Computed values

Within r²SCAN, LiPuO2(AsO4) in P-1 is found to have a principal component of the electric field gradient at the lithium site of 0.141 ×10²¹ V/m², an asymmetry parameter of the electric field gradient at Li of 0.55, an absolute value of eQV_zz/h at the lithium nucleus of 0.137 MHz, a highest Li NQR frequency of 0.072 MHz, a principal component of the electric field gradient at the arsenic site of -1.00 ×10²¹ V/m² and an asymmetry parameter of the electric field gradient at As of 0.72.
F$_{6}$Fe$_{4}$O in C2/c was studied in r2SCAN+U, where its principal component of the electric field gradient at the oxygen site equals 0.60 ×10²¹ V/m², its asymmetry parameter of the electric field gradient at O equals 0.92, its absolute value of eQV_zz/h at the oxygen nucleus equals 0.368 MHz and its highest O NQR frequency equals 0.099 MHz.
Ba$_{3}$La$_{3}$MgTe$_{8}$ in R$\bar{3}$m was studied in r2SCAN+rVV10, where its principal component of the electric field gradient at the barium site equals -4.03 ×10²¹ V/m², its asymmetry parameter of the electric field gradient at Ba equals 0.27, its absolute value of eQV_zz/h at the barium nucleus equals 23.0 MHz, its highest Ba NQR frequency equals 11.6 MHz, its principal component of the electric field gradient at the lanthanum site equals -3.26 ×10²¹ V/m² and its asymmetry parameter of the electric field gradient at La equals 0.91.
Cl$_{2}$Cu$_{2}$ITl in P2$_{1}$/m was studied in r2SCAN+rVV10, where its principal component of the electric field gradient at the thallium site equals -2.90 ×10²¹ V/m², its asymmetry parameter of the electric field gradient at Tl equals 0.70, its principal component of the electric field gradient at the copper site equals 2.41 ×10²¹ V/m², its asymmetry parameter of the electric field gradient at Cu equals 0.49, its absolute value of eQV_zz/h at the copper nucleus equals 12.8 MHz and its highest Cu NQR frequency equals 6.66 MHz.
Within r²SCAN, AlBaMg$_{2}$Pd in P4/mmm is found to have a principal component of the electric field gradient at the magnesium site of -3.49 ×10²¹ V/m², an absolute value of eQV_zz/h at the magnesium nucleus of 16.8 MHz, a highest Mg NQR frequency of 4.99 MHz and a principal component of the electric field gradient at the palladium site of -2.84 ×10²¹ V/m².
Mo2Ru6B in Fm-3m was studied in r²SCAN, where its principal component of the electric field gradient at the molybdenum site equals 0.00 ×10²¹ V/m², its principal component of the electric field gradient at the ruthenium site equals -5.50 ×10²¹ V/m², its asymmetry parameter of the electric field gradient at Ru equals 0.00, its absolute value of eQV_zz/h at the ruthenium nucleus equals 61.1 MHz, its highest Ru NQR frequency equals 18.3 MHz and its principal component of the electric field gradient at the boron site equals 0.00 ×10²¹ V/m².
Within r²SCAN, europium-intercalated graphite (C$_{6}$Eu) is found to have a principal component of the electric field gradient at the europium site of -19.2 ×10²¹ V/m², an asymmetry parameter of the electric field gradient at Eu of 0.00, an absolute value of eQV_zz/h at the europium nucleus of 420 MHz, a highest Eu NQR frequency of 126 MHz, a principal component of the electric field gradient at the carbon site of 0.69 ×10²¹ V/m² and an asymmetry parameter of the electric field gradient at C of 0.05.
Within r²SCAN, LaV2Ir2 in I4/mmm is found to have a principal component of the electric field gradient at the lanthanum site of 3.33 ×10²¹ V/m², an asymmetry parameter of the electric field gradient at La of 0.00, an absolute value of eQV_zz/h at the lanthanum nucleus of 16.6 MHz, a highest La NQR frequency of 3.55 MHz, a principal component of the electric field gradient at the vanadium site of 1.54 ×10²¹ V/m² and an asymmetry parameter of the electric field gradient at V of 0.00.
Within r²SCAN, Au$_{2}$CoLa$_{8}$Rh in P2/m is found to have a principal component of the electric field gradient at the cobalt site of 14.3 ×10²¹ V/m², an asymmetry parameter of the electric field gradient at Co of 0.04, an absolute value of eQV_zz/h at the cobalt nucleus of 145 MHz, a highest Co NQR frequency of 31.1 MHz, a principal component of the electric field gradient at the rhodium site of 21.0 ×10²¹ V/m² and an asymmetry parameter of the electric field gradient at Rh of 0.54.
BiIrS$_{2}$ in R$\bar{3}$m was studied in r²SCAN, where its principal component of the electric field gradient at the bismuth site equals 54.7 ×10²¹ V/m², its asymmetry parameter of the electric field gradient at Bi equals 0.00, its absolute value of eQV_zz/h at the bismuth nucleus equals 558 MHz, its highest Bi NQR frequency equals 93.1 MHz and its asymmetry parameter of the electric field gradient at S equals 0.00.
Within r²SCAN, LaPt$_{4}$Sn$_{3}$Sr$_{2}$ in P$\bar{4}$m2 is found to have a principal component of the electric field gradient at the strontium site of 2.12 ×10²¹ V/m², an asymmetry parameter of the electric field gradient at Sr of 0.17, an absolute value of eQV_zz/h at the strontium nucleus of 15.7 MHz, a highest Sr NQR frequency of 2.61 MHz, a principal component of the electric field gradient at the lanthanum site of 19.3 ×10²¹ V/m² and an asymmetry parameter of the electric field gradient at La of 0.00.
Within r²SCAN, CePdGa5 in P4/mmm is found to have a principal component of the electric field gradient at the palladium site of -2.81 ×10²¹ V/m², an asymmetry parameter of the electric field gradient at Pd of 0.00, an absolute value of eQV_zz/h at the palladium nucleus of 44.8 MHz and a highest Pd NQR frequency of 13.4 MHz.
Within r²SCAN, BaAg2 in P6/mmm is found to have a principal component of the electric field gradient at the barium site of -0.32 ×10²¹ V/m², an asymmetry parameter of the electric field gradient at Ba of 0.00, an absolute value of eQV_zz/h at the barium nucleus of 1.83 MHz, a highest Ba NQR frequency of 0.913 MHz, a principal component of the electric field gradient at the silver site of 8.61 ×10²¹ V/m² and an asymmetry parameter of the electric field gradient at Ag of 0.00.
Within r²SCAN, LaPtSi in P2$_{1}$3 is found to have a principal component of the electric field gradient at the lanthanum site of 1.37 ×10²¹ V/m², an asymmetry parameter of the electric field gradient at La of 0.00, an absolute value of eQV_zz/h at the lanthanum nucleus of 6.83 MHz, a highest La NQR frequency of 1.46 MHz, a principal component of the electric field gradient at the silicon site of 1.01 ×10²¹ V/m² and an asymmetry parameter of the electric field gradient at Si of 0.00.
Within r2SCAN+rVV10, Rb3KCaCl6 in R-3c, No. 167 is found to have a principal component of the electric field gradient at the chlorine site of 1.51 ×10²¹ V/m², an asymmetry parameter of the electric field gradient at Cl of 0.56, an absolute value of eQV_zz/h at the chlorine nucleus of 2.98 MHz and a highest Cl NQR frequency of 1.56 MHz.
Cu2Au2Zn3 in R-3m was studied in r²SCAN, where its principal component of the electric field gradient at the copper site equals 1.65 ×10²¹ V/m², its asymmetry parameter of the electric field gradient at Cu equals 0.00, its absolute value of eQV_zz/h at the copper nucleus equals 8.80 MHz and its highest Cu NQR frequency equals 4.40 MHz.